Calculated properties

formula & space group & system & theory & calculated E_gap [eV] \\
\hline
Bi1 Mn1 Rb1 & P4/nmm & - & DD-RSH-CAM & 1.00 \\
Br1 H1 O1 Sr1 & P3m1 & - & HSE06 hybrid DFT & 5.55 \\
Br6 Li2 Na1 Ti1 & P1 & - & HSE06 hybrid DFT & 2.57 \\
Pb2 S1 Se2 Sn1 & P-3m1 & (10-10) plane strained biaxially by +2% & mBJ & 0.39 \\